| Formula | Symmetry | Theory | Result | experiment |
|---|---|---|---|---|
| CaC2-type YC2 | - | LDA | N(E) within ~0.2 eV of EF 0.245 states/eV per atom; average Fermi velocity 9.773 10⁵ m/s | - |
| L12 TaCo3 | - | PBEsol | lowest zone-center optical phonon frequency (negative if imaginary) 173.4 cm-1; dimensionless electron–phonon coupling λel-ph 0.180; electron mean free path at 300 K 9.835 nm | - |
| tetragonal PrAlSi | I41md | r2SCAN | G 64 GPa; Young's modulus E 153 GPa | - |
| hcp Cd | - | PBEsol | K0 56 GPa | bulk modulus = 46.7 GPa (300 K) |